Within HSE, Ba on Hf's site next to interstitial H in monoclinic HfO2 (space group P21/c) (remark: the host may rearrange around Ba_Hf–H_i(+1); the host may rearrange around Ba_Hf(0)) is found to have a binding energy (positive if they attract) (Ba_Hf(0) + H_i(+1) → Ba_Hf–H_i(+1)) of 0.46 eV.